DFT results

r2SCAN+rVV10 run on RbTlAu₂I₄ (I222, no. 23) finished: unit cell volume = 608.6 Å³, number of formula units Z = 2
r2SCAN+rVV10 run on La₄Ir₂Se (R3̄m, no. 166) finished: unit cell volume (hexagonal axes) = 628.7 Å³, number of atoms in the cell = 21
GGA-PBEsol run on Pu3Cd (P4mm) finished: unit cell volume (4 atoms) = 85.79 Å³
MEAM (force field) run on MgAl4 (R-3m) finished: unit cell volume (hexagonal axes) = 266.7 Å³, number of atoms in the cell = 15
GGA-PBEsol run on Cd₄SSe₂Te (P3m1, no. 156) finished: unit cell volume = 460.1 Å³, number of formula units Z = 2
HSE run on ordered Rb₁.₅K₀.₅Se (P4̄m2, no. 115) finished: unit cell volume = 254.1 Å³, number of atoms in the cell = 6, volume per atom = 42.35 Å³
r2SCAN+rVV10 run on Sc₂Te₂S (Fdd2, no. 43) finished: unit cell volume (80 atoms) = 2135 Å³
GGA-PBEsol run on IrRhGa₈Al₂ (I422, no. 97) finished: unit cell volume = 391.5 Å³, number of formula units Z = 2
r²SCAN run on W₂Mo₃ (I4/mmm, no. 139) finished: unit cell volume = 157.4 Å³, number of formula units Z = 2
HSE run on NbTi₃C₂N₂ (I4/mmm, no. 139) finished: unit cell volume = 158.9 Å³, number of formula units Z = 2
LAK run on Al3PAs2 (P-3m1) finished: unit cell volume = 105.5 Å³, number of formula units Z = 1
AM05 run on BaSrZrTiO₆ (P4mm, no. 99) finished: unit cell volume = 133.8 Å³, number of formula units Z = 1
GAM run on CaLaAgSSe2 (Cmcm) finished: unit cell volume = 647.9 Å³, number of formula units Z = 4
PET-OMat-S (machine-learned potential) run on Fe2CoNi (R-3m) finished: unit cell volume (hexagonal axes) = 134.9 Å³, number of atoms in the cell = 12, volume per atom = 11.24 Å³
GGA-PBE run on ordered Sc₀.₈In₀.₂N (Immm, no. 71) finished: unit cell volume (20 atoms) = 236.9 Å³
r2SCAN+rVV10 run on C₁₄H₁₈BrNO₄S (P2₁, no. 4) finished: unit cell volume (Z = 2) = 757.4 Å³
DFT-LDA run on ThCr2Si2-type YIr₂Si₂ finished: unit cell volume (Z = 2) = 158.5 Å³
r²SCAN run on Ba₄IrAg₃ (Pm, no. 6) finished: unit cell volume = 268.2 Å³, number of atoms in the cell = 8
MACE-MPA-0+D3(BJ) (machine-learned potential) run on Li₄Sn₂Se₃STe₂ (P1, no. 1) finished: unit cell volume = 310.0 Å³, number of formula units Z = 1, volume per atom = 25.83 Å³
r²SCAN run on BaY₂ZnO₅ (Pnma, no. 62) finished: unit cell volume = 497.9 Å³, number of atoms in the cell = 36
PBEsol+D3(BJ) run on ordered Sn₀.₅Si₀.₅O₂ (Pmn2₁, no. 31) finished: unit cell volume (12 atoms) = 119.9 Å³
r²SCAN run on CsZnAlP₂ (I4̄m2, no. 119) finished: unit cell volume (10 atoms) = 243.3 Å³
r²SCAN run on Mn₃Fe₃Ga₂ (Pmmm, no. 47) finished: unit cell volume = 104.5 Å³, number of atoms in the cell = 8
GGA-PBEsol run on LaLi₄Ag₂ (I4/mmm, no. 139) finished: unit cell volume (Z = 2) = 259.7 Å³